With HSE06, we obtain for Ga<sub>2</sub>NAs (No. 156) a cell volume V (Z = 1) of 66.86 Å³ and a volume per atom of 16.72 Å³.
Calculations on Ba<sub>4</sub>Zr<sub>3</sub>O<sub>10</sub> (No. 139) with r2SCAN yield a volume of the conventional unit cell of 534.8 Å³ and a number of atoms in the cell of 34.
With MACE-MPA-0 (machine-learned potential), we obtain for SrMgO2 (P4/mmm) a unit cell volume (Z = 1) of 57.61 Å³ and a volume per atom of 14.40 Å³.
With r2SCAN, we obtain for K<sub>2</sub>Pd<sub>3</sub>S<sub>4</sub> (No. 70) a cell volume V of 1692 Å³, a number of atoms in the cell of 72 and a volume per atom of 23.50 Å³.
Calculations on Rb<sub>4</sub>Ge(P<sub>2</sub>S<sub>6</sub>)<sub>2</sub> (No. 15) with PBEsol yield a unit cell volume of 2297 Å³ and a number of atoms in the cell of 84.
Calculations on Li<sub>3</sub>SeO<sub>4</sub>F (No. 215) with r2SCAN yield a unit-cell volume of 99.28 Å³ and a number of atoms in the cell of 9.
With MACE-MPA-0 (machine-learned potential), we obtain for NbMoN (No. 156) a unit cell volume of 38.05 Å³ and a number of formula units Z of 1.
Calculations on Ru<sub>2</sub>Al<sub>3</sub> (No. 139) with LDA yield a volume of the conventional unit cell of 131.6 Å³ and a number of formula units Z of 2.
With r2SCAN, we obtain for Sm3Co2In4 (P-6) a cell volume of 204.4 Å³ and a number of formula units Z of 1.
With PBEsol, we obtain for SiC2N4 (Pn-3m) a volume of the conventional unit cell of 296.6 Å³ and a number of atoms in the cell of 14.
Calculations on Co<sub>2</sub>PdSn<sub>4</sub> (No. 166) with r2SCAN yield a volume of the unit cell (hexagonal axes) of 394.6 Å³ and a number of formula units Z of 3.
With r2SCAN, we obtain for Mo<sub>6</sub>Co<sub>7</sub> (No. 166) a volume of the unit cell (hexagonal axes, Z = 3) of 500.4 Å³.
Calculations on NbFe3Al6 (Pmm2) with r2SCAN yield a unit cell volume (Z = 2) of 267.0 Å³ and a volume per atom of 13.35 Å³.
With SevenNet-0 (machine-learned potential), we obtain for Ba4 O12 Sb1 Sc1 Ta2 (P4/mmm, no. 123) a cell volume of 300.0 Å³ and a number of atoms in the cell of 20.
With PBEsol, we obtain for Ca2LaYAl4Si4 (C2/m) a unit-cell volume of 510.2 Å³ and a number of formula units Z of 2.
With r2SCAN, we obtain for FeCo3Al2 (P-3m1) a unit cell volume (Z = 1) of 67.86 Å³.